{"formula": "B2 CoAl", "sg": "Pm-3m", "xc": "PET-OMAD-S (machine-learned potential)", "unit cell volume (Z = 1) [Å³]": 22.48, "volume per atom [Å³]": 11.24}
{"formula": "Y2Ti3Ni", "sg": "R-3m", "xc": "DFT (r2SCAN)", "volume of the unit cell (hexagonal axes) [Å³]": 363.4, "number of atoms in the cell": 18, "volume per atom [Å³]": 20.19}
{"formula": "Si3Sn7", "sg": "Imm2", "xc": "vdW-DF", "conventional cell volume [Å³]": 553.8, "number of formula units Z": 2, "volume per atom [Å³]": 27.69}
{"formula": "CuTa", "sg": "P4/nmm", "xc": "DFT (r2SCAN)", "cell volume V [Å³]": 59.56, "number of atoms in the cell": 4, "volume per atom [Å³]": 14.89}
{"formula": "MoTa7", "sg": "P4/mmm", "xc": "r2SCAN+rVV10", "volume of the unit cell (8 atoms) [Å³]": 140.2}
{"formula": "AgC2N2Rb2", "sg": "P-1", "xc": "DFT (r2SCAN)", "volume of the unit cell (Z = 2) [Å³]": 453.6, "volume per atom [Å³]": 32.40}
{"formula": "CdMgSe2", "sg": "R3m", "xc": "DFT (PBE)", "cell volume V (hexagonal axes) [Å³]": 680.3, "number of formula units Z": 6}
{"formula": "Hf11N16Sc", "sg": "P2", "xc": "r2SCANh", "cell volume V [Å³]": 602.6, "number of formula units Z": 2}
{"formula": "InPd3", "sg": "Pm-3m", "xc": "DFT (LDA)", "volume of the conventional unit cell (4 atoms) [Å³]": 60.75, "volume per atom [Å³]": 15.19}
{"formula": "F7KLu2", "sg": "P4/mbm", "xc": "r2SCAN+rVV10", "unit cell volume (20 atoms) [Å³]": 301.2}
{"formula": "LaMg10Sr", "sg": "Pmmm", "xc": "DFT (r2SCAN)", "cell volume (12 atoms) [Å³]": 324.8}
{"formula": "nickel", "xc": "WC", "unit cell volume (4 atoms) [Å³]": 41.86, "volume per atom [Å³]": 10.46}
{"formula": "indium(III) phosphide", "xc": "DFT (PBE)", "cell volume V (Z = 4) [Å³]": 211.6}
{"formula": "Cs3GeTe3", "sg": "C2/c", "xc": "DFT (r2SCAN)", "unit cell volume [Å³]": 2592, "number of formula units Z": 8, "volume per atom [Å³]": 46.29}
{"formula": "Li4O3", "sg": "R3m", "xc": "DFT (r2SCAN)", "unit-cell volume (hexagonal axes) [Å³]": 1871, "number of formula units Z": 33, "volume per atom [Å³]": 8.100}
{"formula": "Fe5Ni", "sg": "R-3m", "xc": "MEAM (force field)", "volume of the conventional unit cell (hexagonal axes, 18 atoms) [Å³]": 244.4, "volume per atom [Å³]": 13.58}